{"formula": "ilmenite AgO3Sb", "sg": "R-3", "xc": "DFT (PBE)", "unit cell volume (hexagonal axes) [Å³]": 431.9, "number of formula units Z": 6, "volume per atom [Å³]": 14.40}
{"formula": "silver gallium oxide (AgGa11O17)", "sg": "Cmcm", "xc": "r2SCAN meta-GGA", "cell volume (116 atoms) [Å³]": 1373, "volume per atom [Å³]": 11.84}